Calculated properties

formula; space group; theory; remark; result
InAlP2S8; P222; r2SCAN and r2SCAN+rVV10; signs depend on the cell's orientation; "ions' part of the Pockels coefficient (r41) -1.87 pm/V; ions' part of the Pockels coefficient (r52) -0.31 pm/V; ions' part of the Pockels coefficient (r63) -0.35 pm/V"
orthorhombic HfBa5N4F2; Amm2, No. 38; r2SCAN; signs depend on the cell's orientation; "ions' part of the Pockels coefficient (r42) 6.11 pm/V; ions' part of the Pockels coefficient (r23) 4.63 pm/V; ions' part of the Pockels coefficient (r51) -3.41 pm/V; ions' part of the Pockels coefficient (r33) -3.96 pm/V; ions' part of the Pockels coefficient (r13) -0.71 pm/V"
triclinic La4As2O4S5; P1, No. 1; r2SCAN; signs depend on the cell's orientation; "ions' part of the Pockels coefficient (r11) -2.66 pm/V; ions' part of the Pockels coefficient (r13) -3.88 pm/V; ions' part of the Pockels coefficient (r22) -2.00 pm/V; ions' part of the Pockels coefficient (r51) -1.35 pm/V; ions' part of the Pockels coefficient (r63) 1.79 pm/V; ions' part of the Pockels coefficient (r23) 1.15 pm/V"
melilite-type BeCa2Si2O7; -; r2SCAN; signs depend on the cell's orientation; "ions' part of the Pockels coefficient (r41) 0.01 pm/V; ions' part of the Pockels coefficient (r63) -0.04 pm/V"
Al5Sb3Se3; Pmm2; r2SCAN and r2SCAN+rVV10; signs depend on the cell's orientation; "ions' part of the Pockels coefficient (r13) 0.33 pm/V; ions' part of the Pockels coefficient (r42) -0.43 pm/V; ions' part of the Pockels coefficient (r51) 0.48 pm/V; ions' part of the Pockels coefficient (r23) -0.58 pm/V; ions' part of the Pockels coefficient (r33) -0.08 pm/V"
orthorhombic Hg2MgS3; Cmc21, No. 36; r2SCAN and r2SCAN+rVV10; signs depend on the cell's orientation; "ions' part of the Pockels coefficient (r33) -6.80 pm/V; ions' part of the Pockels coefficient (r23) 3.75 pm/V; ions' part of the Pockels coefficient (r42) 2.31 pm/V; ions' part of the Pockels coefficient (r51) 2.22 pm/V; ions' part of the Pockels coefficient (r13) 1.90 pm/V"
TlBiP2S6; P21; r2SCAN; signs depend on the cell's orientation; "ions' part of the Pockels coefficient (r22) 17.7 pm/V; ions' part of the Pockels coefficient (r61) 7.52 pm/V; ions' part of the Pockels coefficient (r12) 7.15 pm/V; ions' part of the Pockels coefficient (r52) -4.51 pm/V; ions' part of the Pockels coefficient (r41) -2.41 pm/V; ions' part of the Pockels coefficient (r63) -1.12 pm/V"
rhombohedral SnSc2MgO6; R3, No. 146; r2SCAN; signs depend on the cell's orientation; "ions' part of the Pockels coefficient (r33) 3.42 pm/V; ions' part of the Pockels coefficient (r22) -1.12 pm/V; ions' part of the Pockels coefficient (r11) -0.71 pm/V; ions' part of the Pockels coefficient (r13) -0.57 pm/V; ions' part of the Pockels coefficient (r51) -0.11 pm/V; ions' part of the Pockels coefficient (r41) -0.41 pm/V"
monoclinic Al10Si2O19; Pm, No. 6; r2SCAN; signs depend on the cell's orientation; "ions' part of the Pockels coefficient (r33) -0.64 pm/V; ions' part of the Pockels coefficient (r42) 0.18 pm/V; ions' part of the Pockels coefficient (r53) 0.17 pm/V; ions' part of the Pockels coefficient (r31) 0.14 pm/V; ions' part of the Pockels coefficient (r13) -0.20 pm/V; ions' part of the Pockels coefficient (r62) -0.10 pm/V"
orthorhombic LiSi2N3; Cmc21, No. 36; r2SCAN; signs depend on the cell's orientation; "ions' part of the Pockels coefficient (r33) -0.81 pm/V; ions' part of the Pockels coefficient (r42) 0.29 pm/V; ions' part of the Pockels coefficient (r23) 0.29 pm/V; ions' part of the Pockels coefficient (r51) 0.30 pm/V; ions' part of the Pockels coefficient (r13) 0.31 pm/V"
tetragonal GaCuI4; I-4, No. 82; r2SCAN and r2SCAN+rVV10; signs depend on the cell's orientation; "ions' part of the Pockels coefficient (r41) 2.46 pm/V; ions' part of the Pockels coefficient (r63) 1.08 pm/V; ions' part of the Pockels coefficient (r13) 0.35 pm/V; ions' part of the Pockels coefficient (r51) 0.54 pm/V"
monoclinic Al7YN8; Cm, No. 8; r2SCAN; signs depend on the cell's orientation; "ions' part of the Pockels coefficient (r11) 1.26 pm/V; ions' part of the Pockels coefficient (r23) -0.32 pm/V; ions' part of the Pockels coefficient (r42) -0.32 pm/V; ions' part of the Pockels coefficient (r33) 0.37 pm/V; ions' part of the Pockels coefficient (r21) -0.64 pm/V; ions' part of the Pockels coefficient (r13) 0.08 pm/V"
monoclinic Al2Sr2SiO7; P21, No. 4; r2SCAN; signs depend on the cell's orientation; "ions' part of the Pockels coefficient (r43) -0.18 pm/V; ions' part of the Pockels coefficient (r12) 0.15 pm/V; ions' part of the Pockels coefficient (r41) -0.11 pm/V; ions' part of the Pockels coefficient (r22) 0.00 pm/V; ions' part of the Pockels coefficient (r32) 0.19 pm/V; ions' part of the Pockels coefficient (r52) -0.03 pm/V"
2H epsilon-GaSe; -; r2SCAN and r2SCAN+rVV10; signs depend on the cell's orientation; ions' part of the Pockels coefficient (r22) -0.04 pm/V
Li2BaSiO4; P63cm; r2SCAN; signs depend on the cell's orientation; "ions' part of the Pockels coefficient (r33) 0.34 pm/V; ions' part of the Pockels coefficient (r51) -0.73 pm/V; ions' part of the Pockels coefficient (r13) -0.68 pm/V"
monoclinic CdAg4Si2S7; Cc, No. 9; r2SCAN; signs depend on the cell's orientation; "ions' part of the Pockels coefficient (r33) 0.81 pm/V; ions' part of the Pockels coefficient (r13) -1.61 pm/V; ions' part of the Pockels coefficient (r51) -1.03 pm/V; ions' part of the Pockels coefficient (r21) 0.89 pm/V; ions' part of the Pockels coefficient (r62) 0.87 pm/V; ions' part of the Pockels coefficient (r42) 1.01 pm/V"
KLaP4O12; P21; r2SCAN; signs depend on the cell's orientation; "ions' part of the Pockels coefficient (r32) 0.92 pm/V; ions' part of the Pockels coefficient (r43) 0.75 pm/V; ions' part of the Pockels coefficient (r12) 0.20 pm/V; ions' part of the Pockels coefficient (r22) 0.42 pm/V; ions' part of the Pockels coefficient (r41) -0.06 pm/V; ions' part of the Pockels coefficient (r63) 0.06 pm/V"